| Formula | Symmetry | Theory | Result |
|---|---|---|---|
| Fr₄RuO₄ | I4/m | r²SCAN+rVV10 | conventional cell volume 457.7 Å³; number of atoms in the cell 18 |
| Cs₂PbGeBr₆ | Fm3̄m | PBEsol | conventional cell volume 1456 Å³; number of atoms in the cell 40 |
| In₄P₃As | Amm2 | PBE | conventional cell volume (16 atoms) 442.2 Å³; volume per atom 27.64 Å³ |
| NaNbO₂ | P6₃/mmc | PBE | conventional cell volume 90.90 Å³; number of atoms in the cell 8; volume per atom 11.36 Å³ |
| half-Heusler HfNiSn | - | PBEsol | conventional cell volume 219.8 Å³; number of atoms in the cell 12 |
| LiMnVF₆ | P4₂nm | PET-OMat-S (machine-learned potential) | conventional cell volume (18 atoms) 221.2 Å³ |
| ilmenite-type MgGeO3 | R-3 | PBE | conventional cell volume (hexagonal axes) 302.8 Å³; number of atoms in the cell 30 |
| Cd₃Zn₂SeTe₄ | I4̄m2 | r2SCAN | conventional cell volume 622.7 Å³; number of atoms in the cell 20 |
| FeTeS | Pmn2₁ | PBEsol | conventional cell volume (Z = 2) 99.62 Å³ |
| Nb₃Mn₈Zn | Cm | r2SCAN | conventional cell volume (Z = 2) 346.3 Å³ |
| HfTaNbC2 | C2 | r²SCAN+SOC | conventional cell volume 137.6 Å³; number of atoms in the cell 10; volume per atom 13.76 Å³ |
| Sr₂Rh₃PdGa₄ | P4̄m2 | r2SCAN | conventional cell volume 191.0 Å³; number of atoms in the cell 10; volume per atom 19.10 Å³ |
| Sr₂ZnAl₇ | P4̄m2 | SevenNet-0 (machine-learned potential) | conventional cell volume (Z = 1) 222.2 Å³ |
| SrCa₂Si₂As₄ | C2/c | r2SCAN | conventional cell volume (36 atoms) 900.7 Å³ |
| spinel ZnCr₂S₄ | Fd3̄m | PBE+U | conventional cell volume 1033 Å³; number of formula units Z 8 |
| Pt₅NiGeSi₂ | Amm2 | PBEsol | conventional cell volume 257.1 Å³; number of formula units Z 2 |
| α-Zr | - | r2SCAN | conventional cell volume (2 atoms) 47.03 Å³ |
| Zr2Pd2Ag2InAl | P-4m2 | r2SCAN | conventional cell volume 142.7 Å³; number of formula units Z 1 |
| TlBiS₂ | R3̄m | PBE | conventional cell volume (hexagonal axes, Z = 3) 334.6 Å³ |
| Pd₂Au₃ | Cmcm | r2SCAN | conventional cell volume (20 atoms) 329.8 Å³; volume per atom 16.49 Å³ |
| AgTl₂GaF₆ | P3̄m1 | PET-MAD-S 1.6 (machine-learned potential) | conventional cell volume (Z = 1) 181.9 Å³; volume per atom 18.19 Å³ |
| Mg₃Ni₄O₈ | R3̄m | r²SCAN+U | conventional cell volume (hexagonal axes) 431.1 Å³; number of atoms in the cell 45 |
| ferrocene (C₁₀H₁₀Fe) | P2₁/c | rVV10 | conventional cell volume 369.1 Å³; number of atoms in the cell 42; volume per atom 8.787 Å³ |
| Mg₇ZnSe₆Te₂ | Amm2 | PET-OMat-S (machine-learned potential) | conventional cell volume 903.5 Å³; number of atoms in the cell 32 |